| Compound | Symmetry | Theory | Wavelength (dip in reflectance) [nm] | Reflectance (dip in reflectance) [%] |
|---|---|---|---|---|
| ScHf4Rh5 | P4/mmm | r²SCAN | 520 | 29 |
| Zr4AlSnN2 | P-6m2 | r²SCAN | 670 | 49 |
| Ba2PtSn3 | Pmm2 | r²SCAN | 490 | 42 |
| La2Pt4P3 | I-4m2 | r²SCAN | 560 | 39 |
| Ra2PtScO6 | Fm-3m | r²SCAN | 680 | 10 |
| LaMg2AuGe | I4mm | r²SCAN | 510 | 50 |
| Cs3YTh2S6 | C2/m | r2SCAN+rVV10 | 510 | 9 |
| Ti4Rh3Zn | P4/mmm | r²SCAN | 470 | 48 |
| Ac2Al3Si | Pmm2 | r²SCAN | 530 | 46 |
| MoAlB MAB phase | - | r²SCAN | 740 | 40 |
| Ca2Ag3Sn | Fmmm | r²SCAN | 540 | 57 |
| Sc4Pd5Pt4 | I4/m | r²SCAN | 530 | 49 |